Sn2Hf11N10 in P-3m1
functional: r2SCAN meta-GGA
volume of the conventional unit cell: 301.3 Å³
number of atoms in the cell: 23

Sr2CuWO6 in I4/m
functional: GGA-PBE
unit cell volume: 257.1 Å³
number of atoms in the cell: 20
volume per atom: 12.85 Å³

TbSrTlBr6 in P-31c
functional: r2SCAN+rVV10
unit cell volume: 671.0 Å³
number of atoms in the cell: 18

Zn14Ru3Ba2 in R-3m
functional: r2SCAN meta-GGA
volume of the conventional unit cell (hexagonal axes, 57 atoms): 991.2 Å³

Hf2ReMn3 in R-3m
functional: optPBE-vdW
conventional cell volume (hexagonal axes): 272.1 Å³
number of atoms in the cell: 18
volume per atom: 15.12 Å³

Tl in Im-3m
functional: DFT-LDA
conventional cell volume (2 atoms): 55.43 Å³

In2BeSe4 in I-42m
functional: r2SCAN+rVV10
unit-cell volume (14 atoms): 359.2 Å³

L21 SnNiCu2
functional: rVV10
unit-cell volume (16 atoms): 228.5 Å³

SnPdMgSrGe in C2221
functional: HSE06 hybrid DFT
unit cell volume: 461.0 Å³
number of formula units Z: 4

SrBaSi8O18 in P312
functional: r2SCAN meta-GGA
volume of the conventional unit cell: 339.0 Å³
number of atoms in the cell: 28

calcium hexafluorotitanate in R-3
functional: r2SCAN meta-GGA
volume of the conventional unit cell (hexagonal axes, Z = 3): 397.7 Å³
volume per atom: 16.57 Å³

ScYGe2O7 in C2
functional: MACE-MPA-0 (machine-learned potential)
volume of the unit cell: 297.5 Å³
number of formula units Z: 2

CsCl-type FeTi
functional: LAK
conventional cell volume (2 atoms): 26.63 Å³

InAg in P-6m2
functional: r2SCAN meta-GGA
volume of the unit cell (2 atoms): 41.13 Å³

Au7Ta in Im-3m
functional: r2SCAN meta-GGA
unit cell volume: 281.4 Å³
number of atoms in the cell: 16

InGa4AsP4 in C2
functional: MACE-MPA-0 (machine-learned potential)
cell volume V: 451.4 Å³
number of formula units Z: 2